Computed values

Crystal & Symmetry & Theory & Result \\
\hline
Hf5In2Sn & I4/mmm & GGA-PBEsol & unit cell volume (Z = 2) 334.0 Å³ \\
MoCu5 & P4/mmm & MACE-MPA-0 (machine-learned potential) & volume of the conventional unit cell (Z = 1) 76.01 Å³ \\
Suzuki-type Na6MgCl8 & - & r2SCAN meta-GGA & unit cell volume (60 atoms) 1387 Å³ \\
Ca3BAsO3 & P63/mmc & r2SCAN+D4 & volume of the unit cell 267.6 Å³; number of formula units Z 2 \\